Simulation summary

Mg5Y (space group P4/mmm, no. 123) by r²SCAN => magnon bandwidth 462 meV
Ga2SiZr5 (space group I4/mcm, no. 140) by r²SCAN => magnon bandwidth 616 meV
Bi3Y4 (space group I-43d, no. 220) by r²SCAN => magnon bandwidth 970 meV
NiRuSc6 (space group I4/mmm, no. 139) by r²SCAN => magnon bandwidth 657 meV
Co2RhIrSe8 (space group P2/m) by r²SCAN => magnon bandwidth 113 meV